Simulation summary

Compound	Space group	System	Functional	Remark	Result
NiAl/SiGe (001) stack	-	-	r²SCAN	-	interface energy per unit area 1.13 J/m2
Th4NiGe8	Pmm2, orthorhombic	(103) surface, spin polarisation off	r²SCAN	-	surface energy per unit area 1.1 J/m2
non-crystalline Ge42S58	-	-	r2SCAN with HSE06's shift	a learned potential made the glass	optical constant n at 1550 nm 2.508
Rh2Co3Ni	C2/m, monoclinic	+1% [001] uniaxial strain	SevenNet-l3i5 (machine-learned potential)	-	lowest zone-center optical phonon frequency (negative if imaginary) 92.55 cm⁻¹
Nb4NiSi	P4/mcc	-	r²SCAN	-	rms displacement of Nb along c at 298 K 0.065 Å; Nb RMS displacement ⊥ c at 298 K 0.062 Å; rms displacement of Ni along c at 298 K 0.057 Å; Ni RMS displacement ⊥ c at 298 K 0.063 Å; rms displacement of Si along c at 298 K 0.058 Å; Si RMS displacement ⊥ c at 298 K 0.065 Å
Ca3Cd3CoO8	R-3m, rhombohedral	-	r2SCAN+U	-	convex hull distance ΔE_hull 55 meV/atom; calculated density 5.33 g/cm³
Sc5Ga2Si	Fmmm, orthorhombic	neutral interstitial Ga (Ga_{i}), 32-site supercell, all Δμ = 0 relative to the elemental phases	r²SCAN	-	defect formation energy 0.9 eV
Y4FeGa6Ge6	Im-3m, cubic	-	r²SCAN	metallic, and in good metals electrons carry most of the heat	bulk modulus divided by modulus of rigidity 2.15; P-wave velocity VP 4.46 km s⁻¹; transverse sound velocity 2.39 km s⁻¹; average sound velocity 2.67 km s⁻¹; Debye temperature θD 299 K; lower limit of lattice thermal conductivity 0.73 W m⁻¹ K⁻¹